Simulation summary

[r2SCAN+U, with Tm³⁺ and U = 5 eV] orthorhombic O5 Ti1 Tm2 in Pnma, U: 5, valence: 3: position of the highest occupied 4f level (r2SCAN+U) = -2.1 eV, position of the lowest unoccupied 4f level (r2SCAN+U) = 4.3 eV